Simulation summary

PBEsol predicts that Ga5N2P3 [R3m] has a lowest Γ-point phonon frequency excluding acoustic modes (imaginary reported as negative) of 57.89 cm⁻¹.
r2SCAN gives ordered Hf1.5Zr0.5N [C2/m, no. 12] a modulus of elasticity in shear of 99.3 GPa, a modulus of elasticity in tension of 251 GPa, a Poisson's ratio ν of 0.27, a calculated density of 11.5 g cm⁻³, a bulk modulus B of 179 GPa and an A_U of 1.3.
HSE06 predicts that V_Ga-Cd_Ga in α-GaN (remark: Cd_Ga–v_Ga(0) can rearrange into a lower defect; the host may rearrange around Cd_Ga–v_Ga(0); Cd_Ga–v_Ga can rearrange into a lower defect) has an E_b (isolated defects minus complex) for Fermi level in the middle of the gap of 0.02 eV and an E_b (isolated defects minus complex) for neutral defects of 1.32 eV.
r2SCAN gives AlIr3Sc2 [Cmmm, no. 65] a K_0 of 200 GPa.
r2SCAN gives CuPtW [P4/nmm, no. 129] a formation energy of -0.15 eV atom⁻¹.
r2SCAN+U gives Fe2Ca2O7 [Fd-3m, no. 227] an average QTAIM charge of Ca of 1.59 e, an average QTAIM charge of Fe of 2.02 e and an average QTAIM charge of O of -1.03 e.
r2SCAN+rVV10 predicts that a (11-20)-oriented TaN2H2 surface [R3m, no. 160] has a surface energy γ of 2.00 J/m^2.
r2SCAN gives Ti3NbCN3 [P3m1, no. 156] a cell volume per atom of 10.3 A^3/atom.
r2SCAN+U predicts that RhNiLa2O6 [C2/m, no. 12] has a J_s of 0.29 T and a spin polarisation P(E_F) of -95 %.
HSE06 gives trigonal Fe3B7O13Cl boracite a theoretical smallest valence-to-conduction band separation at the same k-point of 4.13 eV.
r2SCAN+rVV10 with HSE06 band edges gives NaBr (110) (Fm-3m) on top of AgGaS2 (101) (I-42d), coincidence cell 2 a valence band lineup (NaBr measured from AgGaS2) of -1.87 eV and a conduction band lineup (NaBr measured from AgGaS2) of 1.20 eV.
r2SCAN predicts that Be2SnSiP4 [I-4] has a one-dimensional rms displacement of Be atoms at 298 K of 0.089 angstrom, a one-dimensional rms displacement of Sn atoms at 298 K of 0.077 angstrom, a one-dimensional rms displacement of Si atoms at 298 K of 0.074 angstrom and a one-dimensional rms displacement of P atoms at 298 K of 0.075 angstrom.
r2SCAN predicts that EuFrF3 [Pm-3m, no. 221] has an average QTAIM charge of Fr of 0.91 e, an average QTAIM charge of Eu of 1.69 e and an average QTAIM charge of F of -0.86 e.
r2SCAN+rVV10 and r2SCAN predicts that Ga2Te5 [Cmc21, no. 36] (remark: signs depend on the cell's orientation) has a piezoelectric coefficient e15 of 1.20 C m⁻², a piezoelectric coefficient e24 of 0.07 C m⁻², a piezoelectric coefficient e31 of 0.03 C m⁻², a piezoelectric coefficient e32 of 0.02 C m⁻² and a piezoelectric coefficient e33 of 0.14 C m⁻².
vdW-DF-cx predicts that a (100)-oriented D022 Al3Nb surface (d_slab = 3.8 Å) has a N(E) within ~0.2 eV of E_F of 0.933 states/eV per atom.
HISS+SOC predicts that a (111)-oriented Pb3Yb surface [Pm-3m, no. 221] (d_slab = 8.3 Å) has a theoretical band gap E_g of 0.00 eV. Experimentally, bulk Pb3Yb (L1_2, Pm-3m) has a band gap of 0 eV (a metal, no gap).